{"compound": "Fe₃MnPtNi", "space_group": "P3m1", "method": "LDA", "unit cell volume (Z = 1) [Å³]": 68.15}
{"compound": "ZrIrSn", "space_group": "P-62m", "method": "r2SCAN+rVV10", "cell volume [Å³]": 171.9, "number of atoms in the cell": 9}
{"compound": "NiTe", "space_group": "R3m", "method": "r2SCAN+SOC", "conventional cell volume (hexagonal axes, 18 atoms) [Å³]": 344.7}
{"compound": "CdMgSTe", "space_group": "R3m", "method": "PET-OMat-S (machine-learned potential)", "cell volume V (hexagonal axes) [Å³]": 354.3, "number of formula units Z": 3, "volume per atom [Å³]": 29.53}